Calculated properties

Task: estimate the r²SCAN+rVV10 result for the thallium manganese selenide Tl3Mn2Se4 (space group C2/c, No. 15).
Answer: per-atom electron population of the occupied Tl(6s) states 1.9, DOS-weighted average of E − E_F over occupied Tl 6s states -4.74 eV, per-atom electron population of the occupied Tl(6p) states 1.0, per-atom electron population of the occupied Mn(3d) states 5.3, DOS-weighted average of E − E_F over occupied Mn 3d states -2.98 eV and per-atom electron population of the occupied Se(4p) states 4.7

Task: estimate the r²SCAN+rVV10 result for At4InTl3 (space group I4/mmm, No. 139).
Answer: per-atom electron population of the occupied Tl(6s) states 2.0, Tl 6s-band center vs. VBM (occupied states) -5.20 eV, per-atom electron population of the occupied Tl(6p) states 1.0, Tl 6p-band center vs. VBM (occupied states) -3.71 eV, per-atom electron population of the occupied In(5s) states 1.9 and In 5s-band center vs. VBM (occupied states) -3.54 eV

Q: What does r²SCAN give for the In-Ga-Sn compound InGa4Sn2 (space group C2/c, No. 15)?
A: The per-atom electron population of the occupied In(5s) states is 1.3, the DOS-weighted average of E − E_F over occupied In 5s states is -4.54 eV, the per-atom electron population of the occupied In(5p) states is 1.5, the DOS-weighted average of E − E_F over occupied In 5p states is -3.84 eV, the per-atom electron population of the occupied Ga(4s) states is 1.2 and the DOS-weighted average of E − E_F over occupied Ga 4s states is -6.11 eV.

Q: What does r²SCAN+rVV10 give for the bismuth scandium selenide BiScSe2 (space group R-3m, No. 166)?
A: The per-atom electron population of the occupied Bi(6s) states is 2.0, the DOS-weighted average of E − E_F over occupied Bi 6s states is -10.81 eV, the per-atom electron population of the occupied Bi(6p) states is 2.7, the DOS-weighted average of E − E_F over occupied Bi 6p states is -2.66 eV, the per-atom electron population of the occupied Sc(3d) states is 1.7 and the per-atom electron population of the occupied Se(4p) states is 4.7.

Task: estimate the r²SCAN result for the Ta-Pd-Cu compound TaPd12Cu6 (space group R-3, No. 148).
Answer: per-atom electron population of the occupied Ta(5d) states 3.5, DOS-weighted average of E − E_F over occupied Ta 5d states -3.57 eV, per-atom electron population of the occupied Pd(4d) states 9.4, DOS-weighted average of E − E_F over occupied Pd 4d states -2.86 eV, per-atom electron population of the occupied Cu(3d) states 9.8 and DOS-weighted average of E − E_F over occupied Cu 3d states -2.25 eV

Q: What does r²SCAN give for sodium pentahydrogen bis(phosphate) (Na(H3PO4)(H2PO4)) (space group P21/c, No. 14)?
A: The per-atom electron population of the occupied H(1s) states is 0.4, the H 1s-band center vs. VBM (occupied states) is -7.22 eV, the per-atom electron population of the occupied P(3p) states is 1.1, the P 3p-band center vs. VBM (occupied states) is -5.07 eV, the per-atom electron population of the occupied O(2p) states is 5.0 and the O 2p-band center vs. VBM (occupied states) is -2.73 eV.

Task: estimate the r²SCAN result for the strontium yttrium boride SrYB12 (space group P4/mmm, No. 123).
Answer: per-atom electron population of the occupied Y(4d) states 1.6, DOS-weighted average of E − E_F over occupied Y 4d states -4.42 eV, per-atom electron population of the occupied B(2p) states 2.5 and DOS-weighted average of E − E_F over occupied B 2p states -5.68 eV

Q: What does r²SCAN give for the lanthanum yttrium oxide La2YO3 (space group P-3m1, No. 164)?
A: The per-atom electron population of the occupied La(5d) states is 1.8, the DOS-weighted average of E − E_F over occupied La 5d states is -2.81 eV, the per-atom electron population of the occupied La(4f) states is 0.2, the DOS-weighted average of E − E_F over occupied La 4f states is -2.52 eV, the per-atom electron population of the occupied Y(4d) states is 1.4 and the DOS-weighted average of E − E_F over occupied Y 4d states is -4.89 eV.